compound; symmetry; case; method; result; measured
SrSe; #225; on the lattice of SrS; GW (G0W0 from PBE); calculated band gap 3.11 eV; unstrained SrSe (NaCl type, Fm-3m): band gap = 3.81 eV (single crystal, 2 K, indirect, X conduction band to Γ valence band)
CsFe₂As₂; #139; -; DFT (r2SCAN); "density 5.39 g/cm³; energy above competing phases -80 meV/atom; cohesive energy 3.56 eV/atom"; -